SnGe4Se3Te2 (I4mm) was studied in r2SCAN, where its volume equals 26 A^3/atom.
Within r2SCAN, Hf2TiZnN (P4/mmm) is found to have a C_abs/V of a small sphere in water (400–700 nm) of 12 μm²/μm³ and a C_abs/V of a small sphere in water (700–1350 nm) of 5.1 μm²/μm³.
The V_O defect in Sr6Pd5O15 (C2) (4c site (0.14, 0.85, 0.85), in equilibrium with the host's decomposition products) was studied in r²SCAN with HSE06 band edges, where its formation energy (E_F = E_g/2) equals 0.54 eV.
Within r²SCAN+U, CuFeAtO6 (P42nm) is found to have a number of electrons in occupied 2p states per O atom of 5.0 and a normalized first moment of the occupied O 2p projected density of states about E_F of -3.29 eV.